According to PBE, HfZrNb2O8 (P2/m) has a unit cell volume of 129.0 Å³ and a number of formula units Z of 1. According to r²SCAN+D4, Al1 H3 O3 (Cc, No. 9) has a unit cell volume (Z = 4) of 186.8 Å³. At the PBE level, As3 Cr2 Li1 (P6$_{3}$/mcm, No. 193) shows a unit-cell volume of 200.3 Å³ and a number of formula units Z of 2. According to rev-vdW-DF2, Zn2Ga4SeS7 (Pm) has a volume of the unit cell of 289.8 Å³ and a number of formula units Z of 1. At the r2SCAN level, MgGeAs2 (I-42d) shows a cell volume V (16 atoms) of 394.8 Å³ and a volume per atom of 24.68 Å³. According to r²SCAN+SOC, Zn1 Zr3 (P6$_{3}$/mmc, No. 194) has a cell volume (8 atoms) of 164.5 Å³. According to HSE06, 2H-CuGaO2 (P63/mmc) has a volume of the unit cell of 87.86 Å³ and a number of atoms in the cell of 8. At the r2SCAN level, B4 Co2 V3 (Immm, No. 71) shows a cell volume V of 161.1 Å³, a number of formula units Z of 2 and a volume per atom of 8.950 Å³. According to r2SCAN, scheelite-type LuAsO$_{4}$ has a conventional cell volume of 268.8 Å³, a number of formula units Z of 4 and a volume per atom of 11.20 Å³. According to r2SCAN, Cu1 K2 Nb1 Se4 (Fddd, No. 70) has a unit-cell volume (Z = 8) of 1888 Å³ and a volume per atom of 29.50 Å³. At the PET-OMat-S (machine-learned potential) level, Ge1 V1 (P2$_{1}$3, No. 198) shows a volume of the conventional unit cell of 116.5 Å³, a number of formula units Z of 4 and a volume per atom of 14.56 Å³. At the LDA level, tetragonal GeS$_{2}$ (I$\bar{4}$2d, No. 122) (remark: doubtful: it relaxed to a cell whose proportions differ from the given one's by over 8%) shows a conventional cell volume (Z = 4) of 259.8 Å³ and a volume per atom of 21.65 Å³. According to MACE-MPA-0 (machine-learned potential), Co1 Ni1 Ru1 Si6 (Imm2, No. 44) has a cell volume (Z = 2) of 249.7 Å³. According to r2SCAN, Ag1 O4 Rb1 S1 (P31c, No. 159) has a conventional cell volume of 241.2 Å³, a number of atoms in the cell of 14 and a volume per atom of 17.23 Å³. According to vdW-DF, Hf1 O4 Sn1 (Cmmm, No. 65) has a volume of the unit cell of 158.0 Å³ and a number of atoms in the cell of 12. At the MACE-MPA-0 (machine-learned potential) level, Ni1 Pt1 (R$\bar{3}$m, No. 166) shows a volume of the unit cell (hexagonal axes) of 81.60 Å³ and a number of atoms in the cell of 6.